DFT results

With DFT-PBEsol, we obtain for the Hf2Pt2AlSb (110) surface (I-42d, no. 122) (6.6 Å thick film) a workfunction of 4.22 eV.
With DFT (r2SCAN), we obtain for the CeB2C (10-11) surface (R-3m, no. 166) (B2C termination above Ce) a workfunction of 4.26 eV.
With optB88-vdW, we obtain for a (0001) film of VCo3 (about 14 Å thick, with Ni for the outermost Co) a workfunction of 5.06 eV.
With DFT (r2SCAN), we obtain for the Ca2C (201) surface (P42/mnm, no. 136) a workfunction of 2.59 eV.
With DFT (r2SCAN), we obtain for the Zr2CO (0001) surface (P63/mmc, no. 194) a workfunction of 4.24 eV.
Calculations on the PdCu2Be3 (10-12) surface (P-3m1, no. 164) with DFT (r2SCAN) yield a workfunction of 5.04 eV.
Calculations on the RbThS2 (0001) surface (R-3m, no. 166) with DFT (r2SCAN) yield a workfunction of 2.02 eV.
As measured, Ca (Fm-3m) has a work function of 2.76 eV (mean of literature values). With DFT (r2SCAN), we obtain for the (110) surface of fcc Ca (Fm-3m) (ending in half a plane of Ca over Ca) a workfunction of 2.91 eV.